Ba₃Sr₂CaTe₆ (space group C2/m)
functional: r2SCAN+rVV10
high-frequency edge of the phonon DOS: 178 cm^-1
zone-center wavenumber νLO of the highest longitudinal mode: 178 cm^-1
mean vibrational frequency: 93 cm^-1
Debye temperature from the first moment of the phonon density of states: 179 K
maximum phonon gap: 0 cm^-1
ZPVE: 17.4 meV atom⁻¹

Ca₄Bi₂Te (space group I4̄2d)
functional: r2SCAN+rVV10
high-frequency edge of the phonon DOS: 215 cm^-1
mean vibrational frequency: 120 cm^-1
Debye temperature from the first moment of the phonon density of states: 229 K
maximum phonon gap: 25 cm^-1
ZPVE: 22.2 meV atom⁻¹
specific heat at constant volume at 298 K: 0.239 J g⁻¹ K⁻¹

NiTiTeO₆ (space group P3̄1c)
functional: r2SCAN+U
high-frequency edge of the phonon DOS: 727 cm^-1
zone-center wavenumber νLO of the highest longitudinal mode: 726 cm^-1
mean vibrational frequency: 400 cm^-1
Debye temperature from the first moment of the phonon density of states: 767 K
maximum phonon gap: 16 cm^-1
ZPVE: 74.3 meV atom⁻¹

Y₂MgMnO₆ (space group P2₁/c)
functional: r2SCAN+U
high-frequency edge of the phonon DOS: 695 cm^-1
zone-center wavenumber νLO of the highest longitudinal mode: 688 cm^-1
mean vibrational frequency: 373 cm^-1
Debye temperature from the first moment of the phonon density of states: 716 K
maximum phonon gap: 0 cm^-1
ZPVE: 69.4 meV atom⁻¹

CuRu2(P2O7)2 (space group P-1)
functional: DFT (r2SCAN)
remark: may be too low, without LO-TO splitting
high-frequency edge of the phonon DOS: 1141 cm^-1

HoWB₄ (space group Pbam)
functional: DFT (r2SCAN)
high-frequency edge of the phonon DOS: 900 cm^-1
mean vibrational frequency: 467 cm^-1
Debye temperature from the first moment of the phonon density of states: 895 K
maximum phonon gap: 98 cm^-1
ZPVE: 86.8 meV atom⁻¹
specific heat at constant volume at 298 K: 0.250 J g⁻¹ K⁻¹

Y2ZnSe4 (space group Fd-3m)
functional: r2SCAN+rVV10
high-frequency edge of the phonon DOS: 252 cm^-1
zone-center wavenumber νLO of the highest longitudinal mode: 252 cm^-1
mean vibrational frequency: 140 cm^-1
Debye temperature from the first moment of the phonon density of states: 268 K
maximum phonon gap: 0 cm^-1
ZPVE: 26.0 meV atom⁻¹

SrSn2As2 (space group R-3m)
functional: r2SCAN+rVV10
remark: may be too low, without LO-TO splitting
high-frequency edge of the phonon DOS: 199 cm^-1